(110)-oriented cubic InRhZrMg surface (F-43m), 4.6 Å thick film / PBEsol+DMFT / γel: 12.104 mJ/(mol K²)
orthorhombic CoFe4Mn3 (Pmm2) / PBEsol+DMFT / γel: 33.368 mJ/(mol K²)
orthorhombic Pt2Mo (Immm), -2% isotropic strain within the (010) plane / PBEsol+DMFT / γel: 4.512 mJ/(mol K²)
tetragonal AuFeHfSi2 (I-4m2) / PBEsol+DMFT / γel: 12.230 mJ/(mol K²)
(110)-oriented tetragonal Al2Co5Ti3 surface (P4/mmm), 4.1 Å thick film / PBEsol+DMFT / γel: 24.68 mJ/(mol K²)
monoclinic PtPdFe2Te8 (C2/m) / PBEsol+DMFT / γel: 41.70 mJ/(mol K²)
ZrRhNiCu (Pmmm), +3% uniaxial strain along [001] / PBEsol+DMFT / γel: 1.652 mJ/(mol K²)
hexagonal Sn2InPd3 (P-6m2) / PBEsol+DMFT / γel: 5.844 mJ/(mol K²)